## sillenite-type Bi₁₂GaO₂₀
r2SCAN results
unit cell volume (Z = 2): 1039 Å³

## CaScSe₂ [P4/mmm]
PBEsol results
unit cell volume: 88.42 Å³
number of formula units Z: 1

## Ga₂Te₃ (gallium(III) telluride) [Imm2]
PBEsol results
unit cell volume: 306.1 Å³
number of atoms in the cell: 10
volume per atom: 30.61 Å³

## AgCuZnPbTe₄ [I-4]
PBEsol results
unit cell volume: 484.3 Å³
number of atoms in the cell: 16
volume per atom: 30.27 Å³

## NaLuI₄ [P2/c]
HSE06 results
unit cell volume (Z = 2): 517.3 Å³

## CsHgBi [P-6m2]
r²SCAN+rVV10 results
unit cell volume: 125.8 Å³
number of atoms in the cell: 3

## AuSb₃O₆ [P2/m]
TM results
unit cell volume: 147.6 Å³
number of atoms in the cell: 10

## Mg₃Pd₇P₄ [C2/m]
r2SCAN results
unit cell volume (28 atoms): 437.1 Å³
volume per atom: 15.61 Å³

## Ge2Cl3F [P-1]
r²SCAN+rVV10 results
unit cell volume (Z = 2): 305.9 Å³

## Ti₂Au₂C [R-3m]
PET-MAD-S 1.6 (machine-learned potential) results
unit cell volume (hexagonal axes, 15 atoms): 221.1 Å³

## BaSr₂As₂ [P-3m1]
N12 results
unit cell volume (5 atoms): 176.8 Å³

## MgPtSn [F-43m]
MACE-MPA-0 (machine-learned potential) results
unit cell volume: 257.5 Å³
number of atoms in the cell: 12

## Zn3MoN4 [I-42m]
r²SCANh results
unit cell volume: 192.2 Å³
number of formula units Z: 2

## Ir₅CuAl₄ [P4/mmm]
SevenNet-0 (machine-learned potential) results
unit cell volume: 137.0 Å³
number of atoms in the cell: 10
volume per atom: 13.70 Å³

## NbP (niobium phosphide) [P6₃/mmc]
PBE results
unit cell volume (Z = 2): 64.93 Å³

## Li₂HgGeTe₄ [I-42m]
PBEsol results
unit cell volume (Z = 2): 483.4 Å³